Computed values

r2SCAN predicts that trigonal Ba3CdRe2O9 (space group P-3m1) has a Ba 5p PDOS per atom integrated over occupied states of 5.9, a DOS-weighted average of E − E_VBM over occupied Ba 5p states of -12.92 eV, a Cd 4d PDOS per atom integrated over occupied states of 9.9, a DOS-weighted average of E − E_VBM over occupied Cd 4d states of -8.69 eV, a Re 5d PDOS per atom integrated over occupied states of 4.3 and a DOS-weighted average of E − E_VBM over occupied Re 5d states of -4.92 eV.

r2SCAN+rVV10 predicts that tetragonal K2TeBr4 (space group I4/mmm) has a K 3p PDOS per atom integrated over occupied states of 6.0, a DOS-weighted average of E − E_VBM over occupied K 3p states of -13.29 eV, a Te 5s PDOS per atom integrated over occupied states of 2.0, a DOS-weighted average of E − E_VBM over occupied Te 5s states of -10.27 eV, a Te 5p PDOS per atom integrated over occupied states of 3.6 and a DOS-weighted average of E − E_VBM over occupied Te 5p states of -2.57 eV.

r2SCAN+rVV10 predicts that rhombohedral La8As3P3N (space group R-3m) has an As 4p PDOS per atom integrated over occupied states of 3.8, a centroid of the occupied As 4p PDOS (EF = 0) of -2.24 eV, a P 3p PDOS per atom integrated over occupied states of 3.8, a centroid of the occupied P 3p PDOS (EF = 0) of -2.39 eV, a N 2p PDOS per atom integrated over occupied states of 4.0 and a centroid of the occupied N 2p PDOS (EF = 0) of -2.79 eV.

r2SCAN+rVV10 predicts that triclinic C5H6N3Br (space group P-1) has a C 2p PDOS per atom integrated over occupied states of 2.5, a DOS-weighted average of E − E_VBM over occupied C 2p states of -5.62 eV, a H 1s PDOS per atom integrated over occupied states of 0.6, a DOS-weighted average of E − E_VBM over occupied H 1s states of -5.91 eV, a N 2p PDOS per atom integrated over occupied states of 3.5 and a DOS-weighted average of E − E_VBM over occupied N 2p states of -4.23 eV.

r2SCAN gives Pd8ZnBi2 (space group C2/m) a Pd 4d PDOS per atom integrated over occupied states of 9.4, a centroid of the occupied Pd 4d PDOS (EF = 0) of -2.57 eV, a Zn 3d PDOS per atom integrated over occupied states of 10, a centroid of the occupied Zn 3d PDOS (EF = 0) of -6.93 eV, a Bi 6s PDOS per atom integrated over occupied states of 1.7 and a centroid of the occupied Bi 6s PDOS (EF = 0) of -11.19 eV.

r2SCAN predicts that hexagonal Ni2SnGe (space group P-6m2) has a Ge 4s PDOS per atom integrated over occupied states of 1.6, a centroid of the occupied Ge 4s PDOS (EF = 0) of -8.65 eV, a Ge 4p PDOS per atom integrated over occupied states of 2.9 and a centroid of the occupied Ge 4p PDOS (EF = 0) of -3.46 eV.

r2SCAN predicts that tetragonal Sr5Ag2Sn (space group I4/mcm) has an Ag 4d PDOS per atom integrated over occupied states of 9.9, a centroid of the occupied Ag 4d PDOS (EF = 0) of -4.98 eV, a Sn 5s PDOS per atom integrated over occupied states of 1.8, a centroid of the occupied Sn 5s PDOS (EF = 0) of -6.91 eV, a Sn 5p PDOS per atom integrated over occupied states of 4.4 and a centroid of the occupied Sn 5p PDOS (EF = 0) of -1.46 eV.

r2SCAN predicts that monoclinic CaBi4O9 (space group P2/c) has a Bi 6s PDOS per atom integrated over occupied states of 1.4, a DOS-weighted average of E − E_VBM over occupied Bi 6s states of -8.67 eV, a Bi 6p PDOS per atom integrated over occupied states of 1.2, a DOS-weighted average of E − E_VBM over occupied Bi 6p states of -3.90 eV, an O 2p PDOS per atom integrated over occupied states of 5.0 and a DOS-weighted average of E − E_VBM over occupied O 2p states of -2.38 eV.

r2SCAN gives orthorhombic LaRhPt4 (space group Cmmm) a Pt 5d PDOS per atom integrated over occupied states of 8.9 and a centroid of the occupied Pt 5d PDOS (EF = 0) of -3.38 eV.

r2SCAN gives AgPd2Rh3Se8 (space group R3m) an Ag 4d PDOS per atom integrated over occupied states of 9.7, a centroid of the occupied Ag 4d PDOS (EF = 0) of -4.41 eV, a Pd 4d PDOS per atom integrated over occupied states of 8.9, a centroid of the occupied Pd 4d PDOS (EF = 0) of -3.16 eV, a Rh 4d PDOS per atom integrated over occupied states of 8.0 and a centroid of the occupied Rh 4d PDOS (EF = 0) of -2.67 eV.

r2SCAN predicts that tetragonal HfGa2Ge (space group I4/mmm) has a Ge 4s PDOS per atom integrated over occupied states of 1.3, a centroid of the occupied Ge 4s PDOS (EF = 0) of -8.99 eV, a Ge 4p PDOS per atom integrated over occupied states of 2.5 and a centroid of the occupied Ge 4p PDOS (EF = 0) of -4.17 eV.

r2SCAN gives tetragonal ScSnO2F (space group P4mm) an O 2p PDOS per atom integrated over occupied states of 5.0, a DOS-weighted average of E − E_VBM over occupied O 2p states of -3.24 eV, a F 2p PDOS per atom integrated over occupied states of 5.6 and a DOS-weighted average of E − E_VBM over occupied F 2p states of -4.80 eV.

r2SCAN+rVV10 gives orthorhombic BiAsS3 (space group Pnma) a S 3p PDOS per atom integrated over occupied states of 4.5 and a DOS-weighted average of E − E_VBM over occupied S 3p states of -2.67 eV.

r2SCAN gives orthorhombic SrCa2Ga3 (space group Cmmm) a Ga 4s PDOS per atom integrated over occupied states of 1.6, a centroid of the occupied Ga 4s PDOS (EF = 0) of -5.80 eV, a Ga 4p PDOS per atom integrated over occupied states of 2.7 and a centroid of the occupied Ga 4p PDOS (EF = 0) of -1.35 eV.

r2SCAN predicts that hexagonal Ti6NiP2 (space group P-62m) has a Ti 3d PDOS per atom integrated over occupied states of 3.0, a centroid of the occupied Ti 3d PDOS (EF = 0) of -1.60 eV, a Ni 3d PDOS per atom integrated over occupied states of 8.7, a centroid of the occupied Ni 3d PDOS (EF = 0) of -2.96 eV, a P 3p PDOS per atom integrated over occupied states of 3.9 and a centroid of the occupied P 3p PDOS (EF = 0) of -4.15 eV.

r2SCAN+rVV10 predicts that monoclinic AgMo6Te6 (space group C2/m) has a Te 5p PDOS per atom integrated over occupied states of 4.3 and a centroid of the occupied Te 5p PDOS (EF = 0) of -2.89 eV.

r2SCAN+rVV10 gives rhombohedral Na3Ce3SnS8 (space group R-3m) a Ce 5d PDOS per atom integrated over occupied states of 1.8, a Sn 5s PDOS per atom integrated over occupied states of 1.3, a centroid of the occupied Sn 5s PDOS (EF = 0) of -8.15 eV and a Sn 5p PDOS per atom integrated over occupied states of 1.9.

r2SCAN+rVV10 gives Sr5SnS6 (space group C2/m) a Sn 5s PDOS per atom integrated over occupied states of 1.9, a DOS-weighted average of E − E_VBM over occupied Sn 5s states of -4.90 eV, a Sn 5p PDOS per atom integrated over occupied states of 1.6, a S 3p PDOS per atom integrated over occupied states of 5.3 and a DOS-weighted average of E − E_VBM over occupied S 3p states of -1.92 eV.

r2SCAN predicts that Pd4Ag3Au4 (space group Immm) has a Pd 4d PDOS per atom integrated over occupied states of 9.4, a centroid of the occupied Pd 4d PDOS (EF = 0) of -2.07 eV, an Ag 4d PDOS per atom integrated over occupied states of 9.9, a centroid of the occupied Ag 4d PDOS (EF = 0) of -4.39 eV, an Au 5d PDOS per atom integrated over occupied states of 9.8 and a centroid of the occupied Au 5d PDOS (EF = 0) of -4.06 eV.

r2SCAN gives Ca3Zn9Si2 (space group Immm) a Zn 3d PDOS per atom integrated over occupied states of 10, a centroid of the occupied Zn 3d PDOS (EF = 0) of -7.62 eV, a Si 3p PDOS per atom integrated over occupied states of 4.1 and a centroid of the occupied Si 3p PDOS (EF = 0) of -3.27 eV.

r2SCAN gives cubic V6PtGe (space group Pm-3) a V 3d PDOS per atom integrated over occupied states of 4.0, a centroid of the occupied V 3d PDOS (EF = 0) of -1.77 eV, a Pt 5d PDOS per atom integrated over occupied states of 8.7, a centroid of the occupied Pt 5d PDOS (EF = 0) of -4.91 eV, a Ge 4s PDOS per atom integrated over occupied states of 1.4 and a centroid of the occupied Ge 4s PDOS (EF = 0) of -9.86 eV.

r2SCAN+U gives Na3CoGa3O8 (space group R-3m) an O 2p PDOS per atom integrated over occupied states of 5.0 and a DOS-weighted average of E − E_VBM over occupied O 2p states of -2.23 eV.

r2SCAN gives tetragonal Rb2GaF5 (space group P4/mmm) a Rb 4p PDOS per atom integrated over occupied states of 6.0, a DOS-weighted average of E − E_VBM over occupied Rb 4p states of -6.76 eV, a Ga 4s PDOS per atom integrated over occupied states of 0.4, a DOS-weighted average of E − E_VBM over occupied Ga 4s states of -4.69 eV, a Ga 4p PDOS per atom integrated over occupied states of 0.6 and a DOS-weighted average of E − E_VBM over occupied Ga 4p states of -2.91 eV.

r2SCAN predicts that Ag6Au5Sb (space group C2/m) has an Ag 4d PDOS per atom integrated over occupied states of 9.9, a centroid of the occupied Ag 4d PDOS (EF = 0) of -4.79 eV, an Au 5d PDOS per atom integrated over occupied states of 9.8, a centroid of the occupied Au 5d PDOS (EF = 0) of -4.42 eV, a Sb 5s PDOS per atom integrated over occupied states of 1.8 and a centroid of the occupied Sb 5s PDOS (EF = 0) of -9.54 eV.

r2SCAN gives tetragonal Y2MgPt3Ge4 (space group P-4m2) a Ge 4p PDOS per atom integrated over occupied states of 3.1 and a centroid of the occupied Ge 4p PDOS (EF = 0) of -3.63 eV.

r2SCAN+rVV10 gives Rb4SnSiTe6 (space group P1) a Te 5s PDOS per atom integrated over occupied states of 1.8, a DOS-weighted average of E − E_VBM over occupied Te 5s states of -10.00 eV, a Te 5p PDOS per atom integrated over occupied states of 4.7 and a DOS-weighted average of E − E_VBM over occupied Te 5p states of -1.29 eV.

r2SCAN+U predicts that trigonal HgCrMoF6 (space group P-31c) has a F 2p PDOS per atom integrated over occupied states of 5.6 and a DOS-weighted average of E − E_VBM over occupied F 2p states of -5.46 eV.

r2SCAN gives cubic NbCo4In (space group F-43m) a Nb 4d PDOS per atom integrated over occupied states of 4.4, a centroid of the occupied Nb 4d PDOS (EF = 0) of -2.85 eV, a Co 3d PDOS per atom integrated over occupied states of 7.8, a centroid of the occupied Co 3d PDOS (EF = 0) of -2.80 eV, an In 5s PDOS per atom integrated over occupied states of 1.1 and a centroid of the occupied In 5s PDOS (EF = 0) of -7.30 eV.

r2SCAN+rVV10 predicts that orthorhombic Cs3CuCl4 (space group Pmn21) has a Cs 5p PDOS per atom integrated over occupied states of 6.0, a DOS-weighted average of E − E_VBM over occupied Cs 5p states of -8.15 eV, a Cu 3d PDOS per atom integrated over occupied states of 9.8, a DOS-weighted average of E − E_VBM over occupied Cu 3d states of -0.68 eV, a Cl 3p PDOS per atom integrated over occupied states of 5.8 and a DOS-weighted average of E − E_VBM over occupied Cl 3p states of -2.92 eV.

r2SCAN gives tetragonal ScTiAu4Al2 (space group P4/mmm) an Al 3p PDOS per atom integrated over occupied states of 2.7 and a centroid of the occupied Al 3p PDOS (EF = 0) of -3.88 eV.

r2SCAN gives tetragonal Y2MgCu4Ga3 (space group P-4m2) a Ga 4p PDOS per atom integrated over occupied states of 2.8 and a centroid of the occupied Ga 4p PDOS (EF = 0) of -2.55 eV.

r2SCAN gives rhombohedral Sc3Hf4TaN8 (space group R-3m) a N 2p PDOS per atom integrated over occupied states of 4.2 and a centroid of the occupied N 2p PDOS (EF = 0) of -5.48 eV.